Calculated properties

DFT (PBEsol) gives K<sub>2</sub>AgCl<sub>3</sub> (P-3m1) a unit cell volume (Z = 1) of 156.9 Å³.

DFT (PBEsol) predicts that LaYSn<sub>6</sub> (Fm-3m) has a unit cell volume of 825.6 Å³, a number of formula units Z of 4 and a volume per atom of 25.80 Å³.

r2SCAN meta-GGA gives Nb3V2Ge3 (P63/mcm) a unit cell volume of 247.0 Å³ and a number of formula units Z of 2.

MACE-MPA-0 (machine-learned potential) predicts that USbS (P4/nmm) has a unit cell volume (6 atoms) of 138.1 Å³ and a volume per atom of 23.02 Å³.

revTPSS gives Ni2Mo3O8 (P63mc) a unit cell volume of 282.6 Å³ and a number of formula units Z of 2.

r2SCAN meta-GGA gives SrIr4Ga2Ge4 (I-42m) a unit cell volume (22 atoms) of 399.2 Å³.

DFT (PBEsol) gives Cd2Hg2SSeTe2 (Pm) a unit cell volume of 243.2 Å³, a number of formula units Z of 1 and a volume per atom of 30.39 Å³.

r²SCAN+U gives Li6Ba2Mg2Ti6O19 (R-3) a unit cell volume (hexagonal axes, 105 atoms) of 1160 Å³.

MS-PBEl predicts that MgHgGe2P4 (I-4) has a unit cell volume of 358.3 Å³ and a number of formula units Z of 2.

DFT (PBEsol) predicts that GaAl5As6 (Pmm2) has a unit cell volume of 274.8 Å³ and a number of formula units Z of 1.

r2SCAN meta-GGA gives Ca<sub>2</sub>Pt (Fm-3m) a unit cell volume (12 atoms) of 333.8 Å³.

PBEsol+D3(BJ) gives B<sub>2</sub>NP (Cm) a unit cell volume of 75.57 Å³ and a number of atoms in the cell of 8.

r2SCAN meta-GGA gives Sr<sub>2</sub>Au<sub>2</sub>O<sub>5</sub> (P4<sub>2</sub>/m) a unit cell volume (Z = 2) of 273.8 Å³.

GFN1-xTB (tight binding) gives rock-salt TiN (Fm-3m) a unit cell volume of 73.50 Å³ and a number of formula units Z of 4.

SevenNet-0 (machine-learned potential) predicts that Fe<sub>8</sub>Al<sub>2</sub>Si (C2/m) has a unit cell volume (22 atoms) of 253.0 Å³.

r²SCAN+rVV10 gives Ga<sub>3</sub>P<sub>4</sub> (P-1) a unit cell volume (28 atoms) of 552.7 Å³.

DFT (PBEsol) predicts that Sc2Pd2HgAu (Amm2) has a unit cell volume of 210.0 Å³, a number of atoms in the cell of 12 and a volume per atom of 17.50 Å³.

r2SCAN meta-GGA gives Pb<sub>3</sub>TiO<sub>5</sub> (P2<sub>1</sub>) a unit cell volume of 325.1 Å³ and a number of atoms in the cell of 18.

PET-OMat-S (machine-learned potential) gives Co<sub>2</sub>GaGe (Fm-3m) a unit cell volume of 195.5 Å³ and a number of atoms in the cell of 16.

r2SCAN meta-GGA predicts that Nb<sub>2</sub>Co<sub>7</sub> (Fmmm) has a unit cell volume of 439.9 Å³ and a number of formula units Z of 4.

mBEEF gives LaScGa<sub>2</sub> (P4/mmm) a unit cell volume of 89.27 Å³, a number of atoms in the cell of 4 and a volume per atom of 22.32 Å³.

r2SCAN meta-GGA predicts that ScAl<sub>2</sub>F<sub>9</sub> (P-3m1) has a unit cell volume (12 atoms) of 157.0 Å³.

PET-MAD-S 1.6 (machine-learned potential) gives KNa<sub>5</sub>S<sub>6</sub> (Amm2) a unit cell volume (Z = 2) of 568.6 Å³ and a volume per atom of 23.69 Å³.

r2SCAN meta-GGA gives AgCuTl<sub>2</sub>S<sub>4</sub> (I-42m) a unit cell volume (16 atoms) of 382.8 Å³.

r2SCAN meta-GGA gives Cu<sub>2</sub>BeSiSe<sub>4</sub> (Pmn2<sub>1</sub>) a unit cell volume (16 atoms) of 315.4 Å³ and a volume per atom of 19.71 Å³.

rSCAN gives L21 ScCu<sub>2</sub>In a unit cell volume (Z = 4) of 257.7 Å³ and a volume per atom of 16.10 Å³.

vdW-DF2 gives infinite-layer CaCuO<sub>2</sub> a unit cell volume of 51.39 Å³, a number of formula units Z of 1 and a volume per atom of 12.85 Å³.

PET-OMat-S (machine-learned potential) gives IrSi<sub>2</sub> (Pnnm) a unit cell volume (6 atoms) of 94.11 Å³.

AM05 gives BaPbTi2O6 (Amm2) a unit cell volume of 252.6 Å³ and a number of atoms in the cell of 20.

DFT (PBEsol) predicts that Mg<sub>4</sub>Zn<sub>3</sub>Cd<sub>3</sub>Se<sub>8</sub>Te<sub>2</sub> (Cm) has a unit cell volume of 1073 Å³ and a number of atoms in the cell of 40.

r2SCAN meta-GGA gives Hf<sub>3</sub>Mn<sub>4</sub>P<sub>4</sub> (Immm) a unit cell volume (22 atoms) of 312.6 Å³.

HSE06+D3 predicts that Mo<sub>2</sub>S<sub>2</sub>SeTe (C2/m) has a unit cell volume (24 atoms) of 485.9 Å³.